DFT results

| formula | space group | method | result |
|---|---|---|---|
| CdO₄Zn₃ | P4mm, No. 99 | PBE+D3(BJ) | volume of the conventional unit cell 97.42 Å³; number of formula units Z 1; volume per atom 12.18 Å³ |
| SnO2 | C2/c | rigid-ion Morse (force field) | cell volume 402.6 Å³; number of formula units Z 8; volume per atom 16.77 Å³ |
| Fe₂Ni₂PdPt₃ | Pmm2, No. 25 | EAM (force field) | unit cell volume 102.4 Å³; number of atoms in the cell 8 |
| AuNi₃Sn₂ | P3̄m1, No. 164 | PET-OMat-S (machine-learned potential) | unit cell volume (6 atoms) 91.34 Å³; volume per atom 15.22 Å³ |
| YVO4 | I41/amd | PET-OMAD-S (machine-learned potential) | cell volume V (Z = 4) 315.2 Å³ |
| Mo₂SeTe₃ | C2/m, No. 12 | rev-vdW-DF2 | cell volume 579.8 Å³; number of formula units Z 4; volume per atom 24.16 Å³ |
| Ag₈Cu | P1̄, No. 2 | r2SCAN | unit cell volume (Z = 1) 150.1 Å³ |
| GeLa₂Pd₂Sb | P6̄m2, No. 187 | r2SCAN | unit-cell volume (6 atoms) 147.2 Å³ |
| CIrY₃ | Cmcm, No. 63 | r2SCAN | volume of the unit cell (20 atoms) 424.4 Å³ |
| w-BN | - | PBE | volume of the unit cell (Z = 2) 23.87 Å³ |
| PtScSi | Pnma, No. 62 | PBEsol | unit cell volume 195.2 Å³; number of formula units Z 4 |
| K₇Te₁₆Ti₈ | R3̄m, No. 166 | r²SCAN+rVV10 | unit-cell volume (hexagonal axes) 2804 Å³; number of atoms in the cell 93 |
| AlAs₅Ga₆P₂ | R3m, No. 160 | SevenNet-0 (machine-learned potential) | volume of the conventional unit cell (hexagonal axes) 960.1 Å³; number of formula units Z 3 |
| InSn | Pmmn, No. 59 | SevenNet-0 (machine-learned potential) | conventional cell volume 111.2 Å³; number of formula units Z 2 |
| Cu3In2Sb | Amm2 | PBEsol | unit cell volume (12 atoms) 216.1 Å³ |
| Mg2HgSSe2 | P3m1 | HISS+SOC | conventional cell volume (6 atoms) 154.4 Å³ |